- NaCuC2 in P4/mmm, tetragonal: hybrid DFT (HSE06) calculated band gap 2.0 eV
- CaZrN2 in R-3m, rhombohedral: hybrid DFT (HSE06) calculated band gap 1.4 eV
- Mg2CdBe2Te5 in P21, monoclinic: an optimally tuned hybrid with spin-orbit coupling calculated band gap 3.4 eV
- BaSrAuAs in F-43m, cubic, at the lattice parameters of BaSrAuSb: DD-r2SCANH calculated band gap 1.0 eV